Calculated properties

| crystal | symmetry | method | states at the Fermi level [per eV per atom] |
|---|---|---|---|
| La3Sn | I4/mmm | r2SCAN | 1.06 |
| Ca3Ni4In7 | C2/m | r2SCAN | 0.48 |
| Ti5Os4Be | P4/mmm | r2SCAN | 0.15 |
| Cu2RhBr6 | C2/m | r²SCAN+U+rVV10 | 0.51 |
| La2PdSi3 | Fmmm | r2SCAN | 0.63 |
| Sr6IrBi2 | P-62m | r²SCAN+rVV10 | 0.29 |
| SrZn2In | Pmma | r2SCAN | 0.42 |
| VW3Mo6 | P2_1/m | r2SCAN | 0.49 |
| VRh6Ga | P4/mmm | r2SCAN | 0.75 |
| Ti4Mn3Co | P4/mmm | r2SCAN | 0.64 |
| Ni3Bi2Se2 | R-3m | r2SCAN | 0.44 |
| La2Rh4GeAs3 | P-4m2 | r2SCAN | 0.58 |
| CaFeNiP2 | I-4m2 | r2SCAN | 0.36 |
| LaAu5In | P4/nmm | r2SCAN | 0.44 |
| MgCu2-type BaPd2 | - | r2SCAN | 0.19 |
| ScIrSb | F-43m | r2SCAN | 0.82 |